Simulation summary

With rVV10, we obtain for B2F2O3Sn in P31m, trigonal a cell volume V (Z = 1) of 84.90 Å³.

Calculations on Br6RhSc in C2, monoclinic with HSE06+D3 yield a cell volume V of 467.9 Å³ and a number of atoms in the cell of 16.

Calculations on CoPt2NiSi4 in Pm with DFT (r2SCAN) yield a unit-cell volume of 107.0 Å³ and a number of atoms in the cell of 8.

Calculations on AuNi4Sc in F-43m, cubic with SOGGA yield a unit cell volume of 301.2 Å³ and a number of atoms in the cell of 24.

Calculations on Co24Fe5 in I-43m, cubic with DFT (r2SCAN) yield a volume of the unit cell (58 atoms) of 639.2 Å³.

With GAM, we obtain for LiICl2 in P63/mmc a conventional cell volume (Z = 2) of 230.9 Å³ and a volume per atom of 28.86 Å³.

Calculations on BiI2O2Sc in P4mm, tetragonal with SevenNet-l3i5+D3(BJ) (machine-learned potential) yield a cell volume V of 137.2 Å³ and a number of atoms in the cell of 6.

Calculations on Fe6Ge2Ni3Si in Imm2, orthorhombic with DFT (r2SCAN) yield a unit-cell volume of 277.3 Å³, a number of formula units Z of 2 and a volume per atom of 11.55 Å³.

With rMS-RPBEl, we obtain for Mg3Y2Au2 in Cmmm a cell volume (Z = 2) of 344.2 Å³.

With HSEsol, we obtain for AlCu4Ti in Cmmm, orthorhombic a volume of the unit cell (Z = 2) of 150.0 Å³.

With DFT (r2SCAN), we obtain for AlCsO8W2 in P-3m1, trigonal a cell volume V (Z = 1) of 219.6 Å³.

Calculations on HfO8Ti2Zr in Imm2, orthorhombic with MACE-MPA-0 (machine-learned potential) yield a volume of the unit cell (24 atoms) of 284.0 Å³ and a volume per atom of 11.83 Å³.

Calculations on MoN2V in R-3m, rhombohedral with optB88-vdW yield a volume of the conventional unit cell (hexagonal axes) of 114.7 Å³ and a number of formula units Z of 3.

With MACE-MPA-0 (machine-learned potential), we obtain for O8Si3Sn in Cmmm, orthorhombic a conventional cell volume of 219.4 Å³ and a number of formula units Z of 2.

With GAM, we obtain for WTaRu6 in P-6m2 a cell volume V of 115.7 Å³ and a number of atoms in the cell of 8.

Calculations on S2Sn in Fd-3m, cubic with PET-MAD-S 1.6 (machine-learned potential) yield a unit cell volume (48 atoms) of 1132 Å³ and a volume per atom of 23.58 Å³.

Calculations on TmAl2 in Fd-3m with DFT-PBE yield a cell volume V of 474.0 Å³ and a number of atoms in the cell of 24.

Calculations on BF7S in R3, rhombohedral with optB86b-vdW yield a volume of the conventional unit cell (hexagonal axes) of 427.4 Å³, a number of formula units Z of 3 and a volume per atom of 15.83 Å³.

Calculations on Ge3IrY4 in Pmm2, orthorhombic with DFT (r2SCAN) yield a cell volume V (Z = 1) of 180.5 Å³.

With DFT-PBE, we obtain for Al5Co2Pt3 in C2/m, monoclinic a unit cell volume (Z = 2) of 271.1 Å³.

Calculations on Ba2CoO6V in Pmm2, orthorhombic with PET-OMat-S (machine-learned potential) yield a unit cell volume (10 atoms) of 133.4 Å³ and a volume per atom of 13.34 Å³.

Calculations on Li3Te3Tl in Pm-3m, cubic with DFT (r2SCAN) yield a cell volume V (Z = 1) of 216.1 Å³.

With r²SCAN+rVV10, we obtain for HfMgSe3 in R-3, rhombohedral a volume of the conventional unit cell (hexagonal axes, 30 atoms) of 709.8 Å³.

Calculations on KLiS in P63/mmc, hexagonal with MACE-MPA-0 (machine-learned potential) yield a unit cell volume (Z = 2) of 140.2 Å³ and a volume per atom of 23.37 Å³.